We ran HSE06 with independent particles on MgGa₂SnN₄ (space group Pmn2₁, No. 31) (wavelength: 248) and found that its absorption coefficient at 248 nm on HSE06's bands is 16.09 per μm and its electronic permittivity by independent particles on HSE06's bands is 4.88.